V3N2 (No. 31) was studied in r2SCAN, where its rigidity modulus equals 169 GPa and its Young's modulus of elasticity equals 405 GPa.

VFe4Ir (C2/m) was studied in r2SCAN, where its rigidity modulus equals 102 GPa, its Young's modulus of elasticity equals 259 GPa, its negative ratio of transverse to axial strain equals 0.27, its mass per unit volume equals 10.3 g/cm3, its bulk modulus B equals 187 GPa and its universal anisotropy index A^U equals 0.56.